DFT results

When Ca6SnO8 in Fm-3m (temperature: 300, carriers: electrons, doping: 19) is calculated with DFT (r2SCAN), the AMSET peak σS² along the most favourable axis divided by σS² along the least favourable axis at equal n-type doping and 300 K is 1.0, the ZT at optimal n-type doping (T = 300 K, assumed κL) is 0.09, the electron deformation potential is 1.6 eV, the ε∞ (AMSET input) is 3.4, the static permittivity entered in the AMSET transport calculation is 11.0 and the effective POP energy is 69 meV.